Simulation summary

Calculations on SnPS3 in R-3, no. 148 (under uniaxial strain of -3% in the [11-20] direction, other dimensions fixed) with rVV10 yield a theoretical band gap of 1.38 eV. Calculations on C15H23AlSi in P-1, no. 2 with HSE yield a theoretical band gap of 3.45 eV. With HSE, we obtain for a chemically disordered alloy of Ba5V2.5Cr2.5O14 in P-3m1, no. 164 (remark: The cell didn't keep the structure that is given, since the atoms of one kind of site moved 0.15 Å together, so its values are those of a distorted form) a theoretical band gap of 1.56 eV. Calculations on K2HgSiTe4 in I-42m, no. 121 (uniaxially strained by -0.75% along [001]) with HSE yield a theoretical band gap of 1.55 eV.